Within r2SCAN, the (100) facet of PtZn$_2$Al$_6$ (space group Immm) (terminated by PtZn$_2$Al$_6$ over PtZn$_2$Al$_6$) is found to have a workfunction of 4.50 eV.
The (101) surface of Ag2AuSiS4 (space group I-42m) (ending in S over Ag) was studied in r2SCAN, where its workfunction equals 6.40 eV.
When the (100) surface of Ni (Fm-3m) is measured, the work function is 5.22 eV (fcc, single crystal, (100) face, photoemission). Within r2SCAN, the (100) facet of gamma-nickel (spin polarization neglected) is found to have a workfunction of 5.05 eV.
The (001) facet of La$_5$Ag$_4$Zn (space group P4/mmm) (terminated by La over Zn) was studied in r2SCAN, where its workfunction equals 3.01 eV.
Within r2SCAN, the (02$\bar{2}$7) facet of Y$_3$Zr$_2$N$_4$ (space group P$\bar{3}$m1) is found to have a workfunction of 2.57 eV.
The (100) surface of TaNb4Fe4Ge4 (space group I4/m) was studied in r2SCAN, where its workfunction equals 4.44 eV.
Within GAM, the (110) facet of MnCoPtAl (space group F$\bar{4}$3m) (t$_{film}$ = 8.4 Å) is found to have a workfunction of 4.54 eV.
Within r2SCAN, the (10-11) surface of La7Pt3 (space group P63mc) (ending in La (out of 3 La) over La3Pt2) is found to have a workfunction of 2.59 eV.